Cd(0001) on VN(001) (rock salt structure) was studied in r2SCAN+rVV10, where its work of separation equals 0.89 J/m², its work of adhesion (at most twice the metal's surface energy) equals 0.89 J/m², its contact angle equals 21 degrees and its spacing equals 2.72 Å.
Within r2SCAN+rVV10, Ba2ZnAs2(010) on top of HfGeO4(112), lattice match 2 is found to have a work of separation of 1.20 J/m², a shortest distance across of 2.64 Å and an interface dipole of -3.54 eV.
Within r2SCAN+rVV10, Ti9Se2(010) on top of GdNbO4(110) (remark: this method failed a lab check: work of separation) is found to have a work of separation of 1.22 J/m².
MoP(10-10) on top of AgYTe2(001) was studied in r2SCAN+rVV10 (remark: this method failed a lab check: work of separation), where its work of separation equals 0.74 J/m².
Within r2SCAN+rVV10, Si2N2O(010) on top of hexagonal BN(0001) is found to have a work of separation of 0.364 J/m², a shortest distance across of 1.60 Å and an interface dipole of 0.407 eV.
Within r2SCAN+rVV10, hexagonal NbN(10-11) on top of ZrIr3(110) is found to have a work of separation of 5.27 J/m², a shortest distance across of 2.19 Å and a contact potential of -0.97 eV.
Within r2SCAN+rVV10, P-6m2 MoP(10-11) on Fm-3m Mg2Sn(111) (remark: this method failed a lab check: work of separation) is found to have a work of separation of 2.08 J/m².
Within r2SCAN+rVV10, Bi2Ru2O7(111) on top of GeSb2Te4(0001) (remark: this method failed a lab check: work of separation) is found to have a work of separation of 0.52 J/m².
Within r2SCAN+rVV10, Fm-3m ThP(100) on P4/mmm TiAl(110) is found to have a work of separation of 2.40 J/m², a shortest distance across of 2.57 Å and a contact potential of -1.20 eV.
Within r2SCAN+rVV10, Sr2NBr(0001) on top of ZrSiO4(100) is found to have a work of separation of 0.186 J/m², a shortest distance across of 3.07 Å and an interface dipole of -0.222 eV.
Ta2Ni(101) on top of PbZrO3(100) was studied in r2SCAN+rVV10 (remark: this method failed a lab check: work of separation), where its work of separation equals 2.23 J/m².
Within r2SCAN+rVV10, P-31m BaSb2O6(10-11) on Fd-3m Si(110), fit 2 is found to have a work of separation of 2.03 J/m², a shortest distance across of 1.63 Å and an interface dipole of -0.718 eV.
Sn(100) on top of Sc-ended aluminium diboride-type ScB2(11−21) was studied in r2SCAN+rVV10, where its work of separation equals 1.80 J/m², its work of adhesion (at most twice the metal's surface energy) equals 1.19 J/m², its contact angle equals 0 degrees and its spacing equals 2.02 Å.
Within r2SCAN+rVV10, P-6m2 TaN(10-10) on Fm-3m CoO(100) (remark: this method failed a lab check: work of separation) is found to have a work of separation of 2.87 J/m².
Within r2SCAN+rVV10, Cu(100) on top of CoAsS(010), lattice match 3 (remark: this method failed a lab check: work of separation) is found to have a work of separation of 1.86 J/m².
OsP2(010) on top of MoSe2(0001) was studied in r2SCAN+rVV10, where its work of separation equals 0.42 J/m², its shortest distance across equals 3.22 Å and its interface dipole equals 0.12 eV.
Within r2SCAN+rVV10, YSi(001) on top of MgAl2O4(110) (remark: this method failed a lab check: work of separation) is found to have a work of separation of 1.43 J/m².
Within r2SCAN+rVV10, Al(110) on top of CaI2(0001) (remark: this method failed a lab check: work of separation) is found to have a work of separation of 0.229 J/m².
HfN(100) on top of RuGa2(010) was studied in r2SCAN+rVV10 (remark: this method failed a lab check: work of separation), where its work of separation equals 2.62 J/m².
Within r2SCAN+rVV10, MgRh2O4(100) on top of Si(100) is found to have a work of separation of 4.33 J/m², a shortest distance across of 1.60 Å and an interface dipole of 0.700 eV.
Within r2SCAN+rVV10, LaB6(111) on top of InSe(0001) [P-6m2] (remark: this method failed a lab check: work of separation) is found to have a work of separation of 0.37 J/m².
Within r2SCAN+rVV10, LaSeF(10-10) on top of CaS(100) is found to have a work of separation of 0.663 J/m², a shortest distance across of 2.18 Å and an interface dipole of 0.0734 eV.
Within r2SCAN+rVV10, BaF2(110) on top of InP(100), lattice match 4 is found to have a work of separation of 0.408 J/m², a shortest distance across of 2.26 Å and an interface dipole of -1.76 eV.
AlB2-type YSi2(10-10) on top of CoS2(100) was studied in r2SCAN+rVV10, where its work of separation equals 1.37 J/m², its shortest distance across equals 2.32 Å and its contact potential equals -0.28 eV.
Within r2SCAN+rVV10, Pt2Si(112) on top of Cu3NbSe4(110) (remark: this method failed a lab check: work of separation) is found to have a work of separation of 1.11 J/m².
Pbcn W2C(101) on C2/m CuNbO3(110) was studied in r2SCAN+rVV10 (remark: this method failed a lab check: work of separation), where its work of separation equals 2.81 J/m².
Ag(001) on top of fluorite-type PbF2(111) was studied in r2SCAN+rVV10 (remark: this method failed a lab check: a work of adhesion's change between two substrates), where its work of separation equals 0.59 J/m², its work of adhesion (at most twice the metal's surface energy) equals 0.59 J/m² and its contact angle equals 123 degrees.
Within r2SCAN+rVV10, FeRh(100) on top of Nb3Si2(100) is found to have a work of separation of 4.44 J/m², a shortest distance across of 2.32 Å and a contact potential of 0.412 eV.
P42/mnm TiO2(110) on I4/mcm TlInTe2(211) was studied in r2SCAN+rVV10, where its work of separation equals 0.44 J/m², its shortest distance across equals 2.24 Å and its interface dipole equals 0.09 eV.
Within r2SCAN+rVV10, R-3m KErS2(0001) on Fm-3m HfO2(111) is found to have a work of separation of 0.20 J/m², a shortest distance across of 2.81 Å and an interface dipole of -0.48 eV.
CsBr(110) on top of RbLuSe2(0001), lattice match 2 was studied in r2SCAN+rVV10, where its work of separation equals 0.316 J/m², its shortest distance across equals 3.19 Å and its interface dipole equals 1.89 eV.
Within r2SCAN+rVV10, TaIrTe4(001) on top of CuAl2(101) is found to have a work of separation of 0.691 J/m², a shortest distance across of 2.60 Å and a contact potential of -0.285 eV.